CdBeSSe (P-4m2, no. 115)
functional: TASK
electron effective mass: 0.25 electron masses

Hf2ON2 (P1, no. 1), point defect Fe_Hf, Wyckoff site 1a, x = 0.04, y = 0.25, z = 0.78
functional: r2SCAN with HSE06 band edges
remark: further charges may be stable
unpaired electrons (charge +1): 3
unpaired electrons (charge 0): 4
unpaired electrons (charge -1): 5
unpaired electrons (charge -2): 4

Mg7Rh2In2 (Immm, no. 71)
functional: DFT (r2SCAN)
nearest neighbours (Mg–Rh): 2.67 Å
nearest neighbours (Mg–Mg): 2.83 Å
nearest neighbours (Rh–In): 2.87 Å

B2 HfCo (Pm-3m), (110) surface
functional: DFT (r2SCAN)
adsorption energy of O by r2SCAN: -2.84 eV
adsorption energy of C by r2SCAN: 0.59 eV
adsorption energy of C less that of O by r2SCAN: 3.433 eV

Sr3Mg2In3 (Cmcm, no. 63)
functional: DFT (r2SCAN)
field gradient Vzz (Mg): 0.59 ×10²¹ V/m²
field gradient's asymmetry (Mg): 0.83
quadrupole coupling size (Mg): 2.84 MHz
highest NQR line (Mg): 0.772 MHz

Li2CrSnF6 (P1)
functional: r2SCAN+U
electrons per atom (filled shells, Cr 3d): 4.3
band centre from the valence band top (filled shells, Cr 3d): -1.25 eV
electrons per atom (filled shells, Sn 5s): 1.7
band centre from the valence band top (filled shells, Sn 5s): -4.53 eV
electrons per atom (filled shells, Sn 5p): 0.8
band centre from the valence band top (filled shells, Sn 5p): -5.02 eV

SrNiAl9 (P63/mmc, no. 194)
functional: DFT (r2SCAN)
absorption of a small sphere in water (400 to 700 nm): 7.8 μm²/μm³
absorption of a small sphere in water (700 to 1350 nm): 3.0 μm²/μm³

C8H6S2 (P21/c, no. 14)
functional: r2SCAN+rVV10
mean Bader charge (C): -0.13 e
mean Bader charge (H): 0.09 e
mean Bader charge (S): 0.25 e